First-principles data

Nb3Ni in Pm-3n, Pt substituting for Ni, 1 in 8 | rMS-RPBEl | density of states within about 0.4 eV of the Fermi energy 1.112 states/eV per atom
ordered CuIn₀.₅Ga₀.₅SeS in Fmm2 | SevenNet-l3i5 (machine-learned potential) | average volume per atom 22 Å³/atom
ZrGe2 on Ga2AsSb(110) | DFT-r2SCAN | interface energy E_int 0.575 J/m²
Yb₂GeS₄ in Pnma | r²SCAN+rVV10 | average volume per atom 24 Å³/atom
BaNb₁₀SiO₁₉ in P6₃ | DFT-r2SCAN | valence-band separation E_v1 − E_v2 within the VBM spin channel 0.00 eV
Fe₇Sn₇F₃₄ in C2/m, on the lattice of Fe7Pb7F34 | DFT-r2SCAN | maximum site-projected spin moment 4.089 Bohr magnetons
ScIr on Si(001) | r²SCAN with HSE06 band edges (remark: this method failed its lab check) | Schottky barrier to the conduction band 0.18 eV | Schottky barrier to the valence band 0.94 eV
KHfS₂F in P2₁/m, vanadium incorporated on the Hf sublattice, in the growth that favours it most | r²SCAN with HSE06 band edges | formation energy at the VBM for charge state -1 2.50 eV | formation energy at the VBM for charge state -2 5.21 eV
Ti₄Ga₂CN in P3̄m1 | DFT-r2SCAN | electronic density of states at the Fermi level N(E_F) 0.44 per eV per atom
Mo₂SiP in Imm2 | DFT-r2SCAN | average Bader charge of Mo 0.51 e | average Bader charge of Si -0.18 e | average Bader charge of P -0.84 e
Al₂Ga₃N₄P in Imm2 | DFT-PBEsol | longitudinal acoustic velocity (polycrystalline average) 7.656 km/s | shear sound speed (polycrystalline) 4.318 km/s | elastic Debye temperature θ_D 615.9 K
NbRhSi in F4̄3m | DFT-PBEsol | formation energy from the elements -0.7 eV/atom
Ta₃Mo₇ in C2/m | DFT-r2SCAN | unscreened free-carrier plasma energy ħω_p 7.07 eV | minimum unscreened ħω_p over polarizations 6.80 eV | lowest plasmon energy 11.44 eV | Q_LSP (−ε′/ε″) at 633 nm 0.06 | solar-weighted absorptance of an optically thick sample 34 % | light transmittance τ_v of a 10 nm layer 17 %
Mg2Mo3O8 in P63mc, Li on Mg's site, site 2b at 1/3 2/3 0 | DFT-HSE06 (remark: further charges may be stable) | transition level ε(0/−1) measured from the VBM 0.95 eV | transition level ε(0/−1) measured down from the CBM 2.04 eV
La₂SnN in Cccm | r²SCAN+rVV10 | DOS at the Fermi level (SOC included) 0.38 per eV per atom
C₁₈H₁₆O₃ in P1̄ | r²SCAN+rVV10 | formation energy from the elements -0.2 eV/atom
tricalcium tungstate in R3̄, C incorporated on the O sublattice, site 18f at 0.03 0.19 0.4 | DFT-HSE06 (remark: further charges may be stable) | transition level ε(0/−2) measured from the VBM 3.55 eV | transition level ε(0/−2) measured down from the CBM 1.33 eV
Y4V2Zn3C3 in C2/c | DFT-r2SCAN | N_4d(E_F) of Y in states/(eV·Y atom) 0.49 | N_3d(E_F) of V in states/(eV·V atom) 0.95 | N_3d(E_F) of Zn in states/(eV·Zn atom) 0.008 | N_2p(E_F) of C in states/(eV·C atom) 0.084
SrMgSnSe4 in Fdd2 | r²SCAN + spin-orbit coupling | valence-band spin splitting 0.00 meV | linear-in-k valence-band spin-splitting parameter 0.07 eV Å | conduction-band spin splitting 0.00 meV
Ga7Te10 in R32 | DFT-r2SCAN (remark: signs depend on the cell's orientation) | d11 coefficient for second-harmonic generation -32.6 pm/V
ordered LiNbSe₁.₅S₀.₅ in P3m1 | MACE-MPA-0 (machine-learned potential) | single-crystal elastic constant C44 37.19 GPa | Poisson's ratio (Hill) 0.225 | longitudinal acoustic velocity (polycrystalline average) 4.887 km/s | shear sound speed (polycrystalline) 2.910 km/s | elastic Debye temperature θ_D 367.1 K
ScIn₃S₆ in P2₁/m | r²SCAN shifted to the HSE06 gap | RI (long-wavelength limit) 2.81 | ε_∞ 7.90 | optical constant n at 589 nm 3.15 | long-wavelength birefringence 0.123 | birefringence Δn at 589 nm 0.238 | lowest photon energy with direct absorption coefficient α_dir ≥ 1 μm⁻¹ 2.30 eV
BaPd6Si4 in P-6m2 | DFT-r2SCAN | imaginary dielectric function ε_2 (interband only) at 3 eV 12 | imaginary dielectric function ε_2 (interband only) at 5 eV 7.0
Pt/AlAs(110) metal-semiconductor junction | r²SCAN with HSE06 band edges (remark: this method failed a lab check: a barrier's change between two contacts on one III–V crystal; this method failed a lab check: a barrier's change between two nitrides or other such compounds on Si or Ge) | Schottky barrier to the conduction band 1.04 eV | Schottky barrier to the valence band 0.95 eV; vs measured: Pt on AlAs: Schottky barrier for electrons 1 eV (300 K)